r2SCAN+rVV10 gives Fr₂TlInCl₆ (Fm-3m) a mean Bader charge (Fr) of 0.90 e, a mean Bader charge (Tl) of 0.76 e, a mean Bader charge (In) of 1.73 e and a mean Bader charge (Cl) of -0.72 e.
HSEsol gives Ti₃Sn (Pm-3m) (+0.5% [111] uniaxial strain) a lowest optical phonon at the zone centre (negative if imaginary) of 130.9 cm⁻¹.
HSE06 predicts that Cs₈Au₈CrI₁₅Br₈ (P1) has a computed band gap of 0.0 eV.
r2SCAN+rVV10 gives CH6MnN10 (P21/c) an elastic constant (C44) of 12.9 GPa, an elastic constant (C55) of 10.2 GPa, an elastic constant (C66) of 10.7 GPa, an elastic constant (C15) of -4.5 GPa, an elastic constant (C25) of 1.3 GPa and an elastic constant (C35) of 2.2 GPa.